Simulation summary

When BPSeS2 (P-1) is calculated with r2SCAN+rVV10, the unit cell volume is 202.9 Å³, the number of formula units Z is 2 and the volume per atom is 20.29 Å³. When Re4S3Se3Te2 (Pm, No. 6) is calculated with PBE+D3(BJ), the unit-cell volume (12 atoms) is 235.6 Å³ and the volume per atom is 19.63 Å³. When Ni5CuSi4 (P4/mmm) is calculated with PBEsol, the cell volume (10 atoms) is 109.2 Å³. When Hf4Al2CN (P-3m1, No. 164) is calculated with PET-MAD-S 1.6 (machine-learned potential), the unit cell volume is 128.1 Å³ and the number of formula units Z is 1. We ran r2SCAN+rVV10 on KLi2Be3P3 (potassium lithium beryllium phosphide) (P2_1/m, No. 11) and found that its unit cell volume is 311.6 Å³ and its number of atoms in the cell is 18. When Au2SnS2Se (Cmc2_1, No. 36) is calculated with PBEsol+U, the cell volume (24 atoms) is 616.3 Å³ and the volume per atom is 25.68 Å³. When intermetallic BaCaPtAl (R3m, No. 160) is calculated with r2SCAN, the cell volume V (hexagonal axes, Z = 3) is 406.0 Å³ and the volume per atom is 33.83 Å³. When U7As2N10 (P-3m1, No. 164) is calculated with r2SCAN, the volume of the conventional unit cell (Z = 1) is 282.3 Å³. When BaAs (barium arsenide) (P-6m2, No. 187) is calculated with r2SCAN, the unit cell volume is 146.1 Å³ and the number of formula units Z is 2. When ordered HgS0.5Se0.5 (P3m1, No. 156) is calculated with r2SCAN, the cell volume V (8 atoms) is 222.2 Å³. When dimanganese boride (I4/mcm, No. 140) is calculated with PET-OMat-S (machine-learned potential), the unit-cell volume (Z = 4) is 105.4 Å³ and the volume per atom is 8.787 Å³. When Mn6ZnGaN2 (manganese zinc gallium nitride) (Fm-3m, No. 225) is calculated with PBEsol, the unit-cell volume is 416.9 Å³ and the number of formula units Z is 4. When MgZn5Se6 (magnesium zinc selenide) (R3, No. 146) is calculated with r2SCAN, the unit cell volume (hexagonal axes) is 839.3 Å³, the number of formula units Z is 3 and the volume per atom is 23.31 Å³. When intermetallic Ti3Fe2Pd (P4/mmm, No. 123) is calculated with LDA, the unit cell volume (6 atoms) is 77.73 Å³. We ran r2SCAN+rVV10 on TiW17Se36 (titanium tungsten selenide) (P-6m2, No. 187) and found that its conventional cell volume is 1117 Å³ and its number of formula units Z is 1. We ran r2SCAN+rVV10 on Cs3VTe3S (Pnma, No. 62) and found that its volume of the conventional unit cell is 1313 Å³, its number of formula units Z is 4 and its volume per atom is 41.02 Å³. We ran r2SCAN on intermetallic Ca4CuAu3Ga2 (Cm, No. 8) and found that its volume of the conventional unit cell (20 atoms) is 447.3 Å³. When magnesium gallate (Cmce, No. 64) is calculated with SevenNet-0+D3(BJ) (machine-learned potential), the conventional cell volume (28 atoms) is 309.8 Å³. We ran r2SCAN on Sn4SbP2 (R-3m, No. 166) and found that its conventional cell volume (hexagonal axes) is 531.7 Å³, its number of formula units Z is 3 and its volume per atom is 25.32 Å³. We ran LDA on intermetallic Ag3CeBi2 (P-3m1, No. 164) and found that its volume of the conventional unit cell (Z = 1) is 136.5 Å³. We ran PET-MAD-S 1.6 (machine-learned potential) on V3Si2 (vanadium silicide) (P4/mbm, No. 127) and found that its conventional cell volume is 130.3 Å³, its number of formula units Z is 2 and its volume per atom is 13.03 Å³. We ran r2SCAN+rVV10 on palladium dioxide (Pnnm, No. 58) and found that its unit cell volume (6 atoms) is 62.10 Å³. When Lu2CoGaO6 (lutetium cobalt gallium oxide) (P31m, No. 157) is calculated with r2SCAN+U, the unit-cell volume is 352.8 Å³ and the number of formula units Z is 3. We ran r2SCAN on MoPt3Si4 (Pnma) and found that its volume of the conventional unit cell (32 atoms) is 473.0 Å³ and its volume per atom is 14.78 Å³.